Computed values

1. tetragonal SrAlPdGe2 (I-4m2): PET-MAD-S 1.6 (machine-learned potential) unit cell volume (Z = 2) 199.0 Å³
2. hexagonal vanadium ditelluride (VTe2) (P-6m2): rev-vdW-DF2 unit-cell volume (Z = 3) 234.2 Å³, volume per atom 26.03 Å³
3. NaCl-type potassium bromide: DFT-r2SCAN cell volume (Z = 4) 288.6 Å³
4. cubic Na3TaSe4 (I-43m): DFT (LDA) volume of the unit cell 379.9 Å³, number of formula units Z 2
5. hexagonal RhCu (P-6m2): DFT-PBEsol cell volume V (2 atoms) 25.63 Å³
6. rhombohedral ZrVWC2 (R3m): DFT-PBEsol cell volume V (hexagonal axes, Z = 3) 180.0 Å³
7. orthorhombic Sr2PtAuZn2Si4 (C222): PET-OMat-S (machine-learned potential) volume of the unit cell 382.8 Å³, number of atoms in the cell 20
8. trigonal BaMg2P2 (P-3m1): PET-OMat-S+D3(BJ) (machine-learned potential) volume of the unit cell 122.3 Å³, number of atoms in the cell 5
9. monoclinic AgScMoO5 (C2/c): DFT-r2SCAN volume of the unit cell (32 atoms) 462.4 Å³
10. tetragonal Sr2ZnSn2OS6 (P-42_1m): vdW-DF-cx cell volume (24 atoms) 584.4 Å³, volume per atom 24.35 Å³
11. anatase titanium dioxide (I4_1/amd): DFT-PBEsol cell volume (12 atoms) 136.2 Å³, volume per atom 11.35 Å³
12. rhombohedral NaCd2InBr6 (R3): r2SCAN+rVV10 unit-cell volume (hexagonal axes, 30 atoms) 900.9 Å³
13. high cristobalite (silica): BKS (force field) cell volume (24 atoms) 406.3 Å³
14. NbTi2Se6 (C2/m): r2SCAN+rVV10 cell volume (18 atoms) 407.4 Å³
15. monoclinic Rb3Ba10Cu2Nb15O50 (P2/m): DFT-r2SCAN unit-cell volume (80 atoms) 1234 Å³, volume per atom 15.42 Å³
16. trigonal HfNbSnS6 (P-31m): rev-vdW-DF2 unit cell volume (18 atoms) 384.6 Å³, volume per atom 21.36 Å³